Computed values

Q: What does r2SCAN give for CaOBr₂ (Cm, monoclinic)?
A: The shortest O–Br distance is 1.88 Å, the shortest Ca–O distance is 2.37 Å and the shortest Ca–Br distance is 2.93 Å.

Q: What does r2SCAN+U give for AgZnCo₂F₈ (Cmmm, orthorhombic)?
A: The shortest Co–F distance is 1.98 Å, the shortest Zn–F distance is 2.02 Å and the shortest Ag–F distance is 2.10 Å.

Task: estimate the r2SCAN result for V₂MoPd₉ (P4/mmm, tetragonal).
Answer: shortest V–Pd distance 2.71 Å, dNN(Pd–Pd) 2.74 Å and shortest Mo–Pd distance 2.76 Å

Q: What does r2SCAN+rVV10 give for CsSm₂AgS₄ (Cmcm, orthorhombic)?
A: The shortest Ag–S distance is 2.49 Å, the shortest Sm–S distance is 2.79 Å and the shortest Cs–S distance is 3.29 Å.

Q: What does r2SCAN give for MgAg₃Zn₄ (Immm, orthorhombic)?
A: The shortest Ag–Zn distance is 2.72 Å, the dNN(Zn–Zn) is 2.73 Å and the shortest Mg–Ag distance is 2.80 Å.

Q: What does r2SCAN give for Sc2SiO4(CO3) (P-1)?
A: The shortest C–O distance is 1.27 Å, the shortest Si–O distance is 1.61 Å and the shortest Sc–O distance is 2.07 Å.

Q: What does r2SCAN+rVV10 give for C₅H₁₁N (P2₁/c, monoclinic)?
A: The shortest H–N distance is 1.03 Å and the shortest C–H distance is 1.09 Å.

Q: What does r2SCAN+rVV10 give for C₁₀H₁₄FN₅O₅ (P2₁, monoclinic)?
A: The shortest H–O distance is 0.98 Å, the shortest H–N distance is 1.01 Å, the shortest C–H distance is 1.08 Å, the shortest C–O distance is 1.24 Å, the shortest C–N distance is 1.31 Å and the shortest C–F distance is 1.40 Å.

Q: What does r2SCAN+U give for NiMnCr2O6 (R3)?
A: The shortest Mn–O distance is 1.90 Å, the shortest Cr–O distance is 1.96 Å and the shortest Ni–O distance is 1.99 Å.

Q: What does r2SCAN give for NbMnP (Pnma)?
A: The shortest Mn–P distance is 2.34 Å and the shortest Nb–P distance is 2.57 Å.

Task: estimate the r2SCAN result for Zr₂TiZn (P4/mmm, tetragonal).
Answer: shortest Zr–Ti distance 2.99 Å and shortest Zr–Zn distance 2.99 Å

Q: What does r2SCAN+rVV10 give for Y₈Te₃Se₃S (R3̄m, rhombohedral)?
A: The shortest Y–S distance is 2.73 Å, the shortest Y–Se distance is 2.80 Å and the shortest Y–Te distance is 3.06 Å.

Q: What does r2SCAN give for Sc₂Ni₃ (Cmce, orthorhombic)?
A: The dNN(Ni–Ni) is 2.34 Å and the shortest Sc–Ni distance is 2.61 Å.

Task: estimate the r2SCAN+U result for Rb₂KPuCl₆ (P2₁/c, monoclinic).
Answer: shortest Pu–Cl distance 2.72 Å, shortest K–Cl distance 3.07 Å and shortest Rb–Cl distance 3.29 Å

Q: What does r2SCAN give for MnPd14Cu (P4/mmm)?
A: The shortest Pd–Cu distance is 2.72 Å, the dNN(Pd–Pd) is 2.72 Å and the shortest Mn–Pd distance is 2.73 Å.

Q: What does r2SCAN give for TaSbO₅ (P2₁/m, monoclinic)?
A: The shortest Sb–O distance is 1.85 Å and the shortest Ta–O distance is 1.90 Å.

Task: estimate the r2SCAN result for Tl₂RuW₃O₁₂ (C2/m, monoclinic).
Answer: shortest W–O distance 1.87 Å, shortest Ru–O distance 1.95 Å and shortest Tl–O distance 2.88 Å

Q: What does r2SCAN give for Ba₇In₁₀ (R3̄m, rhombohedral)?
A: The dNN(In–In) is 3.02 Å and the shortest Ba–In distance is 3.51 Å.

Task: estimate the r2SCAN+rVV10 result for Y₂AsI₂ (P3̄m1, trigonal).
Answer: shortest Y–As distance 2.85 Å and shortest Y–I distance 3.13 Å

Task: estimate the r2SCAN+rVV10 result for Cd₂ZrF₈·6H₂O (C2/c, monoclinic).
Answer: shortest O–H distance 0.98 Å, shortest H–F distance 1.63 Å, shortest Zr–F distance 2.10 Å and shortest Cd–O distance 2.19 Å

Q: What does r2SCAN give for Sc₄Rh₃Ge (Pmmm, orthorhombic)?
A: The shortest Sc–Rh distance is 2.76 Å and the shortest Sc–Ge distance is 2.80 Å.

Task: estimate the r2SCAN result for Pd5CuZn2 (Pbam).
Answer: shortest Pd–Cu distance 2.52 Å and shortest Pd–Zn distance 2.59 Å

Task: estimate the r2SCAN result for Ag₂MgAlS₄ (I4̄, tetragonal).
Answer: shortest Al–S distance 2.25 Å, shortest Mg–S distance 2.45 Å and shortest Ag–S distance 2.52 Å

Task: estimate the r2SCAN result for Ti₈RhBi₂ (C2/m, monoclinic).
Answer: shortest Ti–Rh distance 2.36 Å, dNN(Ti–Ti) 2.57 Å and shortest Ti–Bi distance 2.86 Å

Q: What does r2SCAN give for CaLa₃Cu₂ (Pmc2₁, orthorhombic)?
A: The shortest La–Cu distance is 2.90 Å and the shortest Ca–Cu distance is 3.00 Å.

Task: estimate the r2SCAN+rVV10 result for Tl₂Ag₂ZrSe₄ (C2/m, monoclinic).
Answer: shortest Ag–Se distance 2.59 Å, shortest Zr–Se distance 2.75 Å and shortest Tl–Se distance 3.24 Å

Task: estimate the r2SCAN+rVV10 result for Y₅Bi₂Sb₂ (Cmce, orthorhombic).
Answer: shortest Y–Sb distance 3.08 Å and shortest Y–Bi distance 3.11 Å

Q: What does r2SCAN give for Sc₂Pt₄GaAl (P4/mmm, tetragonal)?
A: The shortest Pt–Al distance is 2.74 Å, the shortest Sc–Pt distance is 2.74 Å and the shortest Pt–Ga distance is 2.77 Å.

Task: estimate the r2SCAN result for K₂ZnPt₂O₆ (C2/m, monoclinic).
Answer: shortest Pt–O distance 2.04 Å, shortest Zn–O distance 2.11 Å and shortest K–O distance 2.68 Å

Task: estimate the r2SCAN result for La2AgAu2 (P4/mbm).
Answer: dNN(Au–Au) 2.93 Å, shortest La–Au distance 3.03 Å and shortest Ag–Au distance 3.17 Å

Task: estimate the r2SCAN+U+rVV10 result for C5H16N2O10Te2V2 (P-1).
Answer: shortest N–H distance 1.03 Å, shortest H–C distance 1.09 Å, shortest V–O distance 1.63 Å, shortest H–O distance 1.74 Å and shortest O–Te distance 1.89 Å

Task: estimate the r2SCAN+rVV10 result for Fr4ZrSe4 (I-42m).
Answer: shortest Zr–Se distance 2.54 Å and shortest Fr–Se distance 3.69 Å